C₇H₁₂Cl₆N₆O₆ in C2, monoclinic by vdW-DF-cx => calculated Eg (direct) 3.672 eV
CsAuCdSe₂ in Cmme, orthorhombic, -0.75% biaxial strain in the (001) plane by RS-DDH => calculated Eg (direct) 3.417 eV